First-principles data

## Dy$_{5}$Mo(BO$_{3}$)$_{6}$(11$\bar{1}$) (space group P$\bar{1}$), on: cation
r2SCAN results
adsorption energy ΔE$_{ads}$ of O bound to a surface metal or metalloid ion: -1.21 eV